Calculations on electron carriers in rhombohedral MgAl2Se4 (magnesium aluminum selenide) (R-3m, rhombohedral) with HSE06 + spin-orbit coupling yield a highest power factor over relaxation time (with a coefficient of at least 100 microvolt per K, 300 K) of 1.9 ×10¹⁰ W/(m K² s).
Calculations on UMn2Sn2 (I4/mmm) with GGA-PBEsol (remark: not the ground state) yield a volume of 19.6 Å³/atom.
With PBEsol+DMFT, we obtain for tetragonal intermetallic V2Fe2PtNi3 (I4mm, tetragonal) a largest lasting moment of a d shell in the paramagnet of 2.193 μB and a largest instantaneous moment of a d shell of 2.560 μB.
Calculations on hexagonal SrYbSi4N7 (P63mc, hexagonal) with r²SCAN yield a mean electron effective mass of 9.30 m_e.
Calculations on a film of orthorhombic NdGaO3 (100) on SiC (110) (F-43m) with r²SCAN+rVV10 yield a work of separation of 3.74 J/m², a shortest distance across of 1.67 Å and an interface dipole of -0.96 eV.
With r²SCAN, we obtain for LaRh6As4 (P-6m2) a density of 10.01 g/cm³, an energy above competing phases of 17 meV/atom, a cohesive energy of 5.12 eV/atom and a states at Fermi level of 0.51 per eV per atom.
With r²SCAN+rVV10, we obtain for a film of tetragonal AlGaAs2 (100) [zincblende (110)] on tetragonal SnO2 (100) a work of separation of 1.47 J/m², a shortest distance across of 1.74 Å and an interface dipole of -0.572 eV.
Calculations on monoclinic Ag2Ga2TeS3 (C2, monoclinic) with HSE06, with r²SCAN's spin-orbit correction yield a calculated band gap in the cell of 1.94 eV.
With r²SCAN, we obtain for cubic intermetallic ScCoNiSn (F-43m, cubic) a formation energy of -0.47 eV/atom.
With r²SCAN+rVV10, we obtain for Cs2SrCdI6 (P21/c) a volume of 43.0 Å³/atom.
Calculations on MnNi6Ge (P4/mmm) with r²SCAN yield a volume of 11.1 Å³/atom.
With r²SCAN+rVV10, we obtain for tetragonal PbY5Te4 (lead yttrium telluride) (I4/m, tetragonal) a formation energy of -1.44 eV/atom.
Calculations on trigonal TaNb2W3C3 (tantalum niobium tungsten carbide) (P3m1, trigonal) with GGA-PBEsol yield an elastic constant C33 of 523.9 GPa, an elastic constant C44 of 147.8 GPa, a Poisson's ratio (Hill average) of 0.260, a longitudinal speed of sound in a polycrystal of 6.114 km/s, a transverse speed of sound in a polycrystal of 3.484 km/s and an elastic Debye temperature of 490.4 K.
Calculations on triclinic intermetallic MgNiZn3 (P1, triclinic) with r²SCAN yield a states at the Fermi level per eV per atom of its element (Ni 3d) of 0.42 and a states at the Fermi level per eV per atom of its element (Zn 3d) of 0.006.
Calculations on electron carriers in trigonal SrTiTeO6 (P312, trigonal) with HSE06 + spin-orbit coupling yield a highest power factor over relaxation time (300 K) of 4.7 ×10¹⁰ W/(m K² s), a highest power factor over relaxation time (600 K) of 13 ×10¹⁰ W/(m K² s) and a highest power factor over relaxation time (900 K) of 20 ×10¹⁰ W/(m K² s).
With r²SCAN, we obtain for rhombohedral NaBa3SbO6 (R-3c, rhombohedral) (600 K) a lattice thermal conductivity of 2.1 W/(m K), an isotopically pure lattice thermal conductivity of 2.1 W/(m K), a lattice thermal conductivity in 100 nm grains of 1.7 W/(m K), a lattice thermal diffusivity of 0.86 mm²/s, an isochoric heat capacity of 2.39 MJ/(m³ K) and a heat capacity weighted anharmonic linewidth percent of frequency of 4.8.